First-principles data

We ran DFT-r2SCAN on La2C2S (space group C2/c) and found that its reflectance at a wavelength of 450 nm is 10 %, its reflectance at a wavelength of 550 nm is 39 %, its reflectance at a wavelength of 633 nm is 51 % and its reflectance at a wavelength of 650 nm is 53 %.
When B2 Co8 Ni1 Si4 (space group I-42m) is calculated with DFT-r2SCAN, the number of electrons in occupied 2p states per B atom is 2.7 and the occupied B 2p band center relative to the Fermi level is -5.43 eV.
When C-type AlP3O9 (space group Cc) is calculated with r2SCAN + SOC, the Eg (r2SCAN+SOC) is 6.76 eV.
When I6 Li1 Rb1 Ti1 (space group P312) is calculated with r2SCAN+rVV10, the V/N is 41.1 Å³ per atom.
We ran DFT-r2SCAN on As2 B1 Pd8 (space group C2/m) and found that its As quadrupolar coupling constant CQ (absolute value) is 39.4 MHz and its highest zero-field quadrupole resonance frequency of the As nuclei is 20.1 MHz.
We ran DFT-HSE06 on Ag1 S2 Y1 (space group Pnma) and found that its high-frequency relative permittivity is 5.89, its refractive index n is 2.43, its birefringence is 0.104, its reflectance in the transparent region below the gap is 0.173 and its clamped-ion polarisability is 13.5 Å³ per formula unit.
When Ti4NbBi4 (space group I4/m) is calculated with DFT-PBEsol, the shear modulus G is 32 GPa and the elastic modulus is 84 GPa.
When KLaSe2 (space group R-3m) is calculated with r2SCAN+rVV10, the convex hull distance ΔE_hull is 0.0 meV per atom, the cohesive energy is 4.74 eV/atom and the mass density is 4.38 g/cm³.